First-principles data

Within DFT (r2SCAN), Al1 Ge3 Hf2 (Amm2) is found to have an elastic constant C44 of 87.6 GPa, an elastic constant C55 of 78.2 GPa and an elastic constant C66 of 125 GPa. Within r2SCAN+rVV10, Ge2 Sb2 Y5 (Cmce) is found to have an elastic constant C11 of 154 GPa, an elastic constant C12 of 36.6 GPa, an elastic constant C13 of 37.2 GPa, an elastic constant C22 of 132 GPa, an elastic constant C23 of 28.7 GPa and an elastic constant C33 of 131 GPa. C2 Ti3 (C2/m) was studied in DFT (r2SCAN), where its elastic constant C11 equals 382 GPa, its elastic constant C12 equals 88.9 GPa, its elastic constant C13 equals 81.9 GPa, its elastic constant C22 equals 393 GPa, its elastic constant C23 equals 82.2 GPa and its elastic constant C33 equals 364 GPa. CaPdIn4 (Cmcm) was studied in DFT (r2SCAN), where its elastic constant C44 equals 28.0 GPa, its elastic constant C55 equals 39.5 GPa and its elastic constant C66 equals 21.8 GPa. ordered spinel Li2MgMn3O8 was studied in r2SCAN+U, where its elastic constant C11 equals 210 GPa, its elastic constant C12 equals 93.8 GPa and its elastic constant C44 equals 96.1 GPa. SnGe4Te4Se (R3m) was studied in r2SCAN+rVV10 and r2SCAN, where its elastic constant C11 equals 96.7 GPa, its elastic constant C12 equals 20.3 GPa, its elastic constant C13 equals 22.2 GPa, its elastic constant C33 equals 39.9 GPa, its elastic constant C44 equals 33.3 GPa and its elastic constant C14 equals 20.1 GPa. Al1 C1 Fe1 Y2 (P4/mmm) was studied in DFT (r2SCAN), where its elastic constant C11 equals 200 GPa, its elastic constant C12 equals 19.2 GPa, its elastic constant C13 equals 42.1 GPa, its elastic constant C33 equals 237 GPa, its elastic constant C44 equals 64.7 GPa and its elastic constant C66 equals 24.2 GPa. Ba5 Sr1 Te6 (C2/m) was studied in r2SCAN+rVV10, where its elastic constant C46 equals 11.0 GPa. Mo2 O4 Zn1 (Fd-3m) was studied in r2SCAN+U, where its elastic constant C11 equals 234 GPa, its elastic constant C12 equals 137 GPa and its elastic constant C44 equals 38.2 GPa. Al1 Er2 Si2 (Immm) was studied in DFT (r2SCAN), where its elastic constant C11 equals 186 GPa, its elastic constant C12 equals 61.3 GPa, its elastic constant C13 equals 58.0 GPa, its elastic constant C22 equals 139 GPa, its elastic constant C23 equals 64.5 GPa and its elastic constant C33 equals 194 GPa. Within r2SCAN+U, pyroxene NaMnGe2O6 is found to have an elastic constant C46 of 4.7 GPa. Au3 Y1 (Pmmn) was studied in DFT (r2SCAN), where its elastic constant C44 equals 43.7 GPa, its elastic constant C55 equals 14.2 GPa and its elastic constant C66 equals 28.0 GPa. Within DFT (r2SCAN), Mn1 Ni5 Se8 (F-43m) is found to have an elastic constant C11 of 107 GPa, an elastic constant C12 of 63.1 GPa and an elastic constant C44 of 31.5 GPa. Within DFT (r2SCAN), Hf6 In1 Sn1 (P4/mmm) is found to have an elastic constant C11 of 151 GPa, an elastic constant C12 of 95.3 GPa, an elastic constant C13 of 92.6 GPa, an elastic constant C33 of 151 GPa, an elastic constant C44 of 89.1 GPa and an elastic constant C66 of 89.1 GPa. Co1 Dy1 Si2 (Cmcm) was studied in DFT (r2SCAN), where its elastic constant C44 equals 82.1 GPa, its elastic constant C55 equals 51.6 GPa and its elastic constant C66 equals 71.1 GPa. Within DFT (r2SCAN), LuNiGa (Pnma) is found to have an elastic constant C11 of 160 GPa, an elastic constant C12 of 54.9 GPa, an elastic constant C13 of 86.4 GPa, an elastic constant C22 of 191 GPa, an elastic constant C23 of 102 GPa and an elastic constant C33 of 162 GPa. Ca2 N2 Ni1 (C2/m) was studied in DFT (r2SCAN), where its elastic constant C11 equals 138 GPa, its elastic constant C12 equals 49.3 GPa, its elastic constant C13 equals 28.8 GPa, its elastic constant C22 equals 211 GPa, its elastic constant C23 equals 44.0 GPa and its elastic constant C33 equals 179 GPa. Within DFT (r2SCAN), Co1 Cr3 V4 (Pmmm) is found to have an elastic constant C11 of 296 GPa, an elastic constant C12 of 60.8 GPa, an elastic constant C13 of 46.1 GPa, an elastic constant C22 of 247 GPa, an elastic constant C23 of 108 GPa and an elastic constant C33 of 246 GPa. Mg1 Te2 Zr6 (P-62m) was studied in DFT (r2SCAN), where its elastic constant C11 equals 170 GPa, its elastic constant C12 equals 87.5 GPa, its elastic constant C13 equals 74.1 GPa, its elastic constant C33 equals 136 GPa and its elastic constant C44 equals 51.4 GPa. Cl1 Cs1 K2 Mn3 O14 P4 (P2/c) was studied in r2SCAN+U, where its elastic constant C46 equals -2.7 GPa. Mg1 Ni5 (Cmmm) was studied in DFT (r2SCAN), where its elastic constant C44 equals 119 GPa, its elastic constant C55 equals 125 GPa and its elastic constant C66 equals 114 GPa. Within DFT (r2SCAN), Dy3Ni6Ga2 (Im-3m) is found to have an elastic constant C11 of 168 GPa, an elastic constant C12 of 83.8 GPa and an elastic constant C44 of 70.3 GPa. Within r2SCAN+rVV10, C11H9N3O4 (P21/m) is found to have an elastic constant C44 of 1.3 GPa, an elastic constant C55 of 39.9 GPa, an elastic constant C66 of 0.9 GPa, an elastic constant C15 of -30.3 GPa, an elastic constant C25 of 2.9 GPa and an elastic constant C35 of -40.2 GPa.